First-principles data

Calculations on HfSnS2Te2 (P3m1) with r²SCAN+D3(BJ) yield a cell volume (Z = 1) of 163.1 Å³ and a volume per atom of 27.19 Å³.